DFT results

Crystal, Symmetry, Method, Remark, Magnetic moment [μB/formula unit]
Nb₂RuIrO₈ (niobium ruthenium iridium oxide), No. 44, sX-LDA, another spin order may be lower, 1.00
BaMn₃Fe₄O₁₂ (barium manganese iron oxide), No. 12, PBE+U, another spin order may be lower, 3.42
In₂SbP, No. 115, r2SCAN, -, 0.00
La₂RuRhGe₂ (lanthanum ruthenium rhodium germanide), No. 115, r2SCAN, -, 0.00
BeB₂S₄, No. 33, r2SCAN, -, 0.00
Na₂ZnGeSe₄, No. 82, r2SCAN+rVV10, -, 0.00
La₆GaFeO₂ (lanthanum gallium iron oxide), No. 225, LDA+U, not the ground state, 3.72
Y₃WN₅ (yttrium tungsten nitride), No. 152, r2SCAN, -, 0.00
β-Pt₂Si, -, r2SCAN, -, 0.00
Co-Pt-Pd-Ni compound CoPtPdNi₅, No. 123, r2SCAN, another spin order may be lower, 6.11
wurtzite HgS, -, r2SCAN+rVV10, -, 0.00
TlCdZn₂O₄ (thallium cadmium zinc oxide), No. 121, r2SCAN, the magnetic order is undecided, 0.35